Simulation summary

With r2SCAN, we obtain for HfPdIn2 (space group P4/mmm) a length of lattice vector a of 3.191 Å and a c-axis length of 7.613 Å.

With r2SCAN, we obtain for tetragonal Rb₂HgO₂ (space group I4/mmm, #139) an average Rb Bader charge of 0.83 e, an average Hg Bader charge of 0.65 e and an average O Bader charge of -1.16 e.

With r2SCAN+rVV10 with HSE06 band edges, we obtain for monoclinic Ni₃Sn₄(100) on hexagonal AlN(101̄0) (remark: this method failed a lab check: a barrier's change between two metals on one substrate) an electron barrier height of 3.08 eV and a hole barrier height of 2.56 eV.

Calculations on PbSnSTe (space group P2/m) with r2SCAN yield a maximum zone-centre phonon frequency ω_max of the modelled cell of 181.2 cm^-1.

Calculations on Mn2FeSn (space group Imm2) with r2SCAN yield a logarithmic volume derivative of the magnetic moment of 0.76 and a bulk modulus under hydrostatic loading of 90.6 GPa.

Calculations on Sc3MgIr2 (space group P4/mmm) with r2SCAN yield a Sc 3d projected DOS at the Fermi level (states/eV per Sc atom) of 0.37 and an Ir 5d projected DOS at the Fermi level (states/eV per Ir atom) of 0.13.

With r2SCAN, we obtain for rhombohedral Sc₈CO₄N₃ (space group R3̄m, #166) a G of 142 GPa, an E-modulus of 343 GPa, a Poisson coefficient of 0.20, a crystallographic density Dx of 4.37 g cm⁻³, a bulk modulus under hydrostatic loading of 194 GPa and an A^U of 0.01.

Calculations on Nb2S (space group P4/nmm) (+3% uniaxial strain along [110], other dimensions held) with rev-vdW-DF2 yield an average DOS within approximately ±0.2 eV of the Fermi level of 0.650 states/eV per atom, a strain energy per atom of 12.38 meV per atom and a uniaxial stress (tension positive) of 7.732 GPa.

With DD-RSH-CAM, we obtain for a P substitutional on Se in monoclinic PdSe₂ (space group P2₁/c, #14) a (+1/0) charge transition level above the VBM of 0.05 eV, a (+1/0) charge transition level below the CBM of 1.02 eV, a (0/-1) charge transition level above the VBM of 0.53 eV and a (0/-1) charge transition level below the CBM of 0.54 eV.

Calculations on hcp Hf (space group P6₃/mmc, #194) (-0.5% (101̄0) biaxial strain) with PET-MAD-S 1.6 (machine-learned potential) yield a strain energy per atom of 0.613 meV per atom and an average of the two in-plane principal stresses (tension taken as positive) of -0.855 GPa.

Calculations on the trigonal SrZn₂As₂(101̄1)/tetragonal CuInS₂(101) interface with r2SCAN+rVV10 yield a work of separation W_sep of 0.582 J m-2, a shortest distance across the interface of 2.32 Å and an interface dipole of -1.08 eV.

With r2SCAN+rVV10, we obtain for monoclinic Ta₂IrS₆ (space group C2/m, #12) an Ir 5d orbital occupancy per atom of 7.5, an occupied Ir 5d band center relative to the Fermi level of -4.62 eV, a Ta 5d orbital occupancy per atom of 3.7, a S 3p orbital occupancy per atom of 4.4 and an occupied S 3p band center relative to the Fermi level of -4.50 eV.

Calculations on Pt substituting for Si in Si2CN4 (space group Aea2) (12.5% Pt) with EV93 yield a calculated ε(lowest unoccupied) − ε(highest occupied) of 0.601 eV.

With r2SCAN+D3(BJ), we obtain for orthorhombic AsF₃ (space group Pna2₁, #33) (under 3 GPa pressure) (remark: without LO-TO splitting) a highest optical phonon frequency at Γ of 706 cm^-1.

With r2SCAN, we obtain for rhombohedral CsClO₃ (space group R3m, #160) (remark: signs depend on the cell's orientation) an electro-optic tensor element r51 of 1.65 pm/V, an electro-optic tensor element r13 of 1.50 pm/V, an electro-optic tensor element r22 of -1.39 pm/V and an electro-optic tensor element r33 of -0.65 pm/V.

With r2SCAN+rVV10, we obtain for CaGa2Te4 (space group Cccm) a G of 17.8 GPa, an E-modulus of 44.9 GPa, a Poisson coefficient of 0.26, a crystallographic density Dx of 5.26 g cm⁻³, a bulk modulus under hydrostatic loading of 30.6 GPa and an A^U of 1.2.